Simulation summary

CaSb4Te7 (space group P-3m1) by r2SCAN+rVV10 -> Fermi-level DOS including spin-orbit effects 0.003 per eV per atom
VHf4C5 (space group R-3m) by r²SCAN -> a 3.223 Å, lattice parameter c 39.20 Å
PbBa4O5 (space group I4), biaxially strained by +1% in the (001) plane by LDA -> calculated E_gap 2.29 eV
InNb5 (space group P-62m) by PET-OMat-S (machine-learned potential) (remark: without LO-TO splitting) -> maximum zone-center phonon frequency (no LO-TO splitting) 204 cm-1
ScSbSe2Te (space group Cm), 2D sheet, 1L nanosheet by HSE06+D3 -> average nearest-neighbor distance ⟨dNN⟩ 2.736 Å, thickness t measured between outermost atomic centres 6.911 Å, a 3.972 Å, cell parameter along the b axis 21.14 Å
Ni2VSi3 (space group P-4m2) by GGA-PBEsol -> minimum optical phonon frequency ω_min at the Γ point (imaginary modes negative) 168.9 cm-1
AuTa4C2P (space group P-6m2) by r²SCAN -> absorption cross section per unit volume of a small sphere in water from 400 to 700 nm 15 μm²/μm³, absorption cross section per unit volume of a small sphere in water from 700 to 1350 nm 4.2 μm²/μm³
IrYLa4Sb2 (space group Pnma) by r²SCAN -> average vacancy-set energy 1.36 eV
L12 Al3U, +2.25% [001] uniaxial strain by LDA (remark: not the ground state; without LO-TO splitting) -> maximum zone-center phonon frequency (no LO-TO splitting) 291 cm-1
NbH (space group Cccm), (110) surface, ending in half a plane of Nb over NbH2 by r²SCAN -> out-of-plane displacement of outer niobium atoms (positive away from the slab centre) -0.28 Å
TiEuO3Cl (space group C2/m) by r²SCAN -> absolute value of eQV_zz/h at the chlorine nucleus 4.78 MHz, highest Cl NQR frequency 2.54 MHz
SnZn5Ag6 (space group P2/m) by r²SCAN -> colour parameter L* 89, CIELAB a* 1, b* 3, chroma (C*ab) 3
CuFeSb4 (space group P2/m) by r²SCAN -> 44 component of the elastic stiffness tensor in Voigt notation 31.0 GPa, 55 component of the elastic stiffness tensor in Voigt notation 57.8 GPa, 66 component of the elastic stiffness tensor in Voigt notation 46.5 GPa, 15 component of the elastic stiffness tensor in Voigt notation 3.2 GPa, 25 component of the elastic stiffness tensor in Voigt notation -6.3 GPa, 35 component of the elastic stiffness tensor in Voigt notation -7.0 GPa
Zn4CuZr5 (space group P4/mmm) by r²SCAN (remark: metallic, and in good metals electrons carry most of the heat) -> Pugh's ratio B/G 2.87, longitudinal elastic wave velocity (vl) 4.87 km/s, transverse elastic wave velocity vt 2.37 km/s, average speed of sound 2.67 km/s, Debye temperature (ΘD) 302 K, minimal lattice thermal conductivity (k_min) 0.78 W/m·K
PbTeO3 (space group P41) by r²SCAN -> band-gap shift per unit pressure -56.8 meV/GPa, calculated band gap volume deformation potential 2.03 eV, calculated hydrostatic deformation potential of the lowest direct gap (dE/d ln V) 2.32 eV, bulk modulus of elasticity 35.8 GPa
SrO (space group Pm-3m) by an estimate of Ce³⁺'s light (r2SCAN+U ΔSCF and a learned potential's force constants, scaled to measurement) -> estimated Ce³⁺ 5d–4f photoluminescence (PL) energy 2.60 eV
orthorhombic GeS (space group Pnma), point defect Al_Ge by r2SCAN+rVV10 with HSE06 band edges -> zero-phonon line energy E_ZPL for capture of a hole by the defect with charge -1 0.96 eV, Franck-Condon shift dFC for capture of a hole by a center of charge -1 0.42 eV, mean phonon energy of the q → q + 1 hole-capture transition with q = -1 21 meV, lower-bound Huang-Rhys factor for capture of a hole by the defect with charge -1 19.6, classical activation energy for non-radiative capture of a hole by the defect with charge -1 0.18 eV, luminescence band maximum for radiative capture of a hole by the defect with charge -1 0.54 eV
Y2CoRhZn (space group Imm2) by r²SCAN -> 4d-projected electron count per Y site in the occupied bands 2.2, mean energy of the filled yttrium 4d states measured from the Fermi level -2.17 eV, 3d-projected electron count per Co site in the occupied bands 7.9, mean energy of the filled cobalt 3d states measured from the Fermi level -1.78 eV, 4d-projected electron count per Rh site in the occupied bands 8.5, mean energy of the filled rhodium 4d states measured from the Fermi level -2.61 eV
In2Au5Pd5 (space group C2/m) by r²SCAN -> formation energy per atom -0.32 eV per atom
TmP (space group Fm-3m) by r²SCAN -> λep⟨(ħω)²⟩ in r²SCAN, including any correction for spin–orbit coupling 96 meV², logarithmic average phonon frequency ω_log in r2SCAN, including any spin-orbit correction 27.1 meV
CaYCo (space group Cmcm), spins ferromagnetic by r²SCAN -> a 3.972 Å, cell parameter along the b axis 21.96 Å, lattice parameter c 3.877 Å, calculated density 3.690 g cm⁻³, average nearest-neighbor distance ⟨dNN⟩ 2.882 Å
Zr6CN5 (space group C2/m), +1% [010] uniaxial strain by SevenNet-0 (machine-learned potential) -> volume per atom 12.5 Å³/atom
Mn3Cu2O8 (space group C2/m) by r2SCAN+U -> formation energy per atom -1.52 eV per atom
CuPt2Ca4 (space group R-3m) by r²SCAN -> worst-axis resistivity scaling figure of merit ρ0 × λ 25.6 ×10⁻¹⁶ Ω m²